Crystal & Space group & Theory & Result \\
\hline
lutetium zirconium sulfide Lu₂ZrS₄ & P2/m, #10 & r2SCAN & mass per unit volume 6.40 g/cm^3; formation energy with respect to competing phases 88 meV atom⁻¹; E_coh 5.84 eV/atom; DOS(E_F) 0.31 per eV per atom \\
BrTe₂Tl₅ & I4/mcm, #140 & PBEsol & mass per unit volume 8.87 g/cm^3; DOS(E_F) 0.02 per eV per atom \\
Ba-Au-In compound BaAu₂In₂ & Pnma, #62 & r2SCAN & mass per unit volume 9.62 g/cm^3; formation energy with respect to competing phases -17 meV atom⁻¹; E_coh 3.39 eV/atom; DOS(E_F) 0.55 per eV per atom \\
Rb3ScF6 & P21/c & r2SCAN & mass per unit volume 3.57 g/cm^3; E_coh 4.70 eV/atom \\